DFT results

Calculations on Ni3Ga3Ge (R-3m) with DFT-r2SCAN yield a conventional cell volume (hexagonal axes) of 557.8 Å³, a number of formula units Z of 6 and a volume per atom of 13.28 Å³.
With DFT-r2SCAN, we obtain for Sc5Ta2B12 (Immm) a conventional cell volume (38 atoms) of 388.7 Å³.